DFT results

La3P2Te (Immm) by r²SCAN+rVV10 -> volume-normalized absorption cross section of a small nanosphere in water (400–700 nm) 8.2 μm²/μm³, volume-normalized absorption cross section of a small nanosphere in water (700–1350 nm) 13 μm²/μm³
ZrMn2BC (Cmcm) by r²SCAN -> E_form -0.47 eV/atom